DFT results

1. Zr5Se8 (R-3m): r²SCAN volume of the unit cell (hexagonal axes) 934.7 Å³, number of atoms in the cell 39
2. Cu4Ca3Ra2Tl2O12 (I4/mmm): r2SCAN+U unit cell volume (Z = 2) 648.6 Å³
3. PbGaCo4Mn2 (R-3m): MACE-MPA-0 (machine-learned potential) conventional cell volume (hexagonal axes) 316.3 Å³, number of atoms in the cell 24
4. InCuGe2O6 (R3): GGA-PBEsol unit cell volume (hexagonal axes) 305.7 Å³, number of formula units Z 3
5. CuV6TeSe (P-6): HSE06 volume of the unit cell (Z = 1) 129.3 Å³
6. ZnCr4 (I4/m): GGA-PBEsol unit cell volume 115.7 Å³, number of atoms in the cell 10
7. orthorhombic dicalcium silicide: GGA-PBEsol unit-cell volume (Z = 4) 318.8 Å³
8. Sn2CuAg5 (Pm): GGA-PBEsol unit cell volume (Z = 1) 139.9 Å³
9. Ta2LaKO6 (Fm-3m): SCAN unit cell volume 517.1 Å³, number of atoms in the cell 40
10. Sr2ZrHfO6 (Pmm2): GGA-PBEsol cell volume V 140.0 Å³, number of formula units Z 1, volume per atom 14.00 Å³
11. Zn4Pd2Ni2La3 (Immm): r²SCAN cell volume V 427.0 Å³, number of formula units Z 2, volume per atom 19.41 Å³
12. KNaAg4S3 (Cm): r²SCAN unit-cell volume 780.7 Å³, number of formula units Z 4, volume per atom 21.69 Å³
13. KBa2SrCrTiRu2O12 (Cmme): r²SCAN unit cell volume (Z = 4) 977.6 Å³
14. Ag3Te2 (C2/m): r²SCAN conventional cell volume 520.2 Å³, number of atoms in the cell 20
15. caesium tellurite (P63cm): r2SCANh unit cell volume (Z = 2) 296.8 Å³
16. Si4Ge3Sn (Amm2): PET-MAD-S 1.6 (machine-learned potential) unit-cell volume 365.3 Å³, number of atoms in the cell 16
17. ZnPt4Ba (F-43m): PET-OMat-S (machine-learned potential) volume of the unit cell (24 atoms) 471.9 Å³, volume per atom 19.66 Å³
18. Ni2Ir2GeSi3 (Pm): PW91 conventional cell volume 112.6 Å³, number of atoms in the cell 8
19. HfRhGe2 (Pbam): r²SCAN conventional cell volume 777.6 Å³, number of atoms in the cell 48
20. Ta2AlTiC4 (P2/m): r²SCAN unit-cell volume (Z = 1) 84.24 Å³, volume per atom 10.53 Å³
21. HfTaSi (Ima2): GGA-PBEsol cell volume V (Z = 4) 202.2 Å³, volume per atom 16.85 Å³
22. Ta4Ge3P (R-3m): PET-MAD-S 1.6 (machine-learned potential) cell volume (hexagonal axes) 415.6 Å³, number of formula units Z 3
23. V3Ti (Fm-3m): GGA-PBEsol unit cell volume (Z = 4) 219.8 Å³
24. La2Au3Al (Fmmm): r²SCAN conventional cell volume (48 atoms) 1159 Å³
25. Rh3Pt4 (Fmmm): PET-OMat-S (machine-learned potential) unit cell volume 418.3 Å³, number of atoms in the cell 28
26. Zn14Mg9Cu2Te24 (Pm): r²SCAN unit cell volume 1450 Å³, number of formula units Z 1, volume per atom 29.59 Å³
27. Ca4Co3NiO4 (Fmmm): MACE-MPA-0 (machine-learned potential) conventional cell volume (Z = 4) 758.4 Å³
28. Ta3Te (Pm-3n): HSE06 volume of the conventional unit cell (8 atoms) 145.6 Å³, volume per atom 18.20 Å³
29. WGe2 (P6222): SevenNet-0 (machine-learned potential) unit cell volume (Z = 3) 138.4 Å³, volume per atom 15.38 Å³
30. AgKO2 (C2/c): vdW-DF2 volume of the conventional unit cell 336.9 Å³, number of formula units Z 4
31. NbWZr2S8 (P3m1): HSE06+D3(BJ) cell volume 230.9 Å³, number of atoms in the cell 12, volume per atom 19.24 Å³
32. V5Si3 (I4/mcm): AM05 unit cell volume 404.2 Å³, number of formula units Z 4